First-principles data

DFT-r2SCAN gives LaWN₃ (space group R3c, No. 161) a potential-well depth of the polar phase (upper limit) of 42.7 meV/atom and an energy of the nonpolar reference structure relative to the polar phase of 42.7 meV/atom.